Simulation summary

r2SCAN+U predicts that SrNi2V2O8 in R-3 has an electrons per atom (filled shells, Ni 3d) of 8.2, a band centre from the valence band top (filled shells, Ni 3d) of -2.41 eV, an electrons per atom (filled shells, V 3d) of 2.9, a band centre from the valence band top (filled shells, V 3d) of -3.38 eV, an electrons per atom (filled shells, O 2p) of 4.9 and a band centre from the valence band top (filled shells, O 2p) of -2.59 eV. r2SCAN+U predicts that NiGa2TeO6 in #15 has an electrons per atom (filled shells, Te 5s) of 1.5, a band centre from the valence band top (filled shells, Te 5s) of -8.65 eV, an electrons per atom (filled shells, Te 5p) of 1.8, a band centre from the valence band top (filled shells, Te 5p) of -5.04 eV, an electrons per atom (filled shells, O 2p) of 5.0 and a band centre from the valence band top (filled shells, O 2p) of -3.34 eV. r2SCAN meta-GGA gives YPt4CuAl2 in #166 an electrons per atom (filled shells, Y 4d) of 1.9, a band centre from the Fermi level (filled shells, Y 4d) of -2.33 eV, an electrons per atom (filled shells, Pt 5d) of 9.1, a band centre from the Fermi level (filled shells, Pt 5d) of -3.53 eV, an electrons per atom (filled shells, Cu 3d) of 9.7 and a band centre from the Fermi level (filled shells, Cu 3d) of -2.69 eV. r2SCAN meta-GGA predicts that SrAl2B28 in #1 has an electrons per atom (filled shells, Al 3p) of 1.3, a band centre from the valence band top (filled shells, Al 3p) of -7.40 eV, an electrons per atom (filled shells, B 2p) of 2.4 and a band centre from the valence band top (filled shells, B 2p) of -4.75 eV. r2SCAN+rVV10 predicts that HgIn4I2Cl2 in #12 has an electrons per atom (filled shells, Hg 5d) of 9.9, a band centre from the valence band top (filled shells, Hg 5d) of -7.34 eV, an electrons per atom (filled shells, In 5s) of 1.8, a band centre from the valence band top (filled shells, In 5s) of -4.21 eV, an electrons per atom (filled shells, In 5p) of 1.2 and an electrons per atom (filled shells, I 5p) of 5.2. r2SCAN+rVV10 gives Y4Bi2Sb in #122 an electrons per atom (filled shells, Sb 5s) of 1.5, a band centre from the Fermi level (filled shells, Sb 5s) of -10.00 eV, an electrons per atom (filled shells, Sb 5p) of 3.8 and a band centre from the Fermi level (filled shells, Sb 5p) of -3.21 eV. r2SCAN meta-GGA predicts that Sc5CBi2Sb in #123 has an electrons per atom (filled shells, Bi 6p) of 3.9, a band centre from the Fermi level (filled shells, Bi 6p) of -3.34 eV, an electrons per atom (filled shells, Sb 5s) of 1.6, a band centre from the Fermi level (filled shells, Sb 5s) of -9.56 eV, an electrons per atom (filled shells, Sb 5p) of 4.2 and a band centre from the Fermi level (filled shells, Sb 5p) of -2.63 eV. r2SCAN meta-GGA gives AgPtInO4 in #74 an electrons per atom (filled shells, Ag 4d) of 9.8, a band centre from the valence band top (filled shells, Ag 4d) of -1.91 eV, an electrons per atom (filled shells, Pt 5d) of 7.7, a band centre from the valence band top (filled shells, Pt 5d) of -3.98 eV, an electrons per atom (filled shells, In 5s) of 0.6 and a band centre from the valence band top (filled shells, In 5s) of -5.46 eV. r2SCAN+rVV10 predicts that RbTlS4 in #1 has an electrons per atom (filled shells, Rb 4p) of 6.0, a band centre from the valence band top (filled shells, Rb 4p) of -10.62 eV, an electrons per atom (filled shells, Tl 6s) of 1.9, a band centre from the valence band top (filled shells, Tl 6s) of -4.45 eV, an electrons per atom (filled shells, Tl 6p) of 1.0 and an electrons per atom (filled shells, S 3p) of 4.3. r2SCAN meta-GGA gives Li3ClF2 in #71 an electrons per atom (filled shells, Cl 3p) of 5.7, a band centre from the valence band top (filled shells, Cl 3p) of -1.14 eV, an electrons per atom (filled shells, F 2p) of 5.8 and a band centre from the valence band top (filled shells, F 2p) of -3.09 eV. r2SCAN meta-GGA gives NbZn2Ga in P4/mmm an electrons per atom (filled shells, Nb 4d) of 5.0, a band centre from the Fermi level (filled shells, Nb 4d) of -2.44 eV, an electrons per atom (filled shells, Zn 3d) of 9.9, a band centre from the Fermi level (filled shells, Zn 3d) of -7.76 eV, an electrons per atom (filled shells, Ga 4s) of 1.3 and a band centre from the Fermi level (filled shells, Ga 4s) of -7.38 eV. r2SCAN meta-GGA gives MgZn6Ga6 in #191 an electrons per atom (filled shells, Zn 3d) of 10, a band centre from the Fermi level (filled shells, Zn 3d) of -8.16 eV, an electrons per atom (filled shells, Ga 4s) of 1.5, a band centre from the Fermi level (filled shells, Ga 4s) of -6.02 eV, an electrons per atom (filled shells, Ga 4p) of 2.6 and a band centre from the Fermi level (filled shells, Ga 4p) of -4.08 eV. r2SCAN+rVV10 predicts that C8H22I6N2 in #2 has an electrons per atom (filled shells, I 5p) of 5.2 and a band centre from the valence band top (filled shells, I 5p) of -1.29 eV. r2SCAN meta-GGA gives YPt7Sn2P2 in #139 an electrons per atom (filled shells, Y 4d) of 2.3, a band centre from the Fermi level (filled shells, Y 4d) of -3.75 eV, an electrons per atom (filled shells, Pt 5d) of 8.9, a band centre from the Fermi level (filled shells, Pt 5d) of -3.69 eV, an electrons per atom (filled shells, Sn 5s) of 1.6 and a band centre from the Fermi level (filled shells, Sn 5s) of -6.98 eV. r2SCAN meta-GGA gives BaAg2Ga in #166 an electrons per atom (filled shells, Ba 5p) of 6.0, a band centre from the Fermi level (filled shells, Ba 5p) of -14.21 eV, an electrons per atom (filled shells, Ag 4d) of 9.8, a band centre from the Fermi level (filled shells, Ag 4d) of -5.09 eV, an electrons per atom (filled shells, Ga 4s) of 1.5 and a band centre from the Fermi level (filled shells, Ga 4s) of -6.33 eV. r2SCAN+rVV10 gives Na4La3AcSe8 in R-3m an electrons per atom (filled shells, Se 4p) of 4.8 and a band centre from the valence band top (filled shells, Se 4p) of -1.18 eV.